Computed values

Compound; Symmetry; Theory; Remark; Result; measured
SrCo2Ge2; No. 139; DFT (r2SCAN); -; modulus of elasticity in shear 59 GPa; -
B1 zinc oxide; -; DFT (PBE); -; "Hill shear modulus 58.53 GPa; Hill-averaged Young's modulus 157.1 GPa; elastic constant C11 213.6 GPa; elastic constant C12 141.8 GPa; elastic constant C44 81.16 GPa"; "ZnO (P63mc): Young's modulus 125 GPa (polycrystal, 298 K); ZnO (wurtzite, P63mc): shear modulus 45 GPa"
KNaTe2; No. 194; r2SCAN+rVV10; without LO-TO splitting; ω_max(Γ) 186 cm-1; -
AuBiNCl; R3m; rVV10; -; heat of formation 0.44 eV atom⁻¹; -